We ran r2SCAN+rVV10 on trigonal silver(I) telluride in P-3m1, trigonal and found that its nearest neighbours (Ag–Te) is 2.80 Å.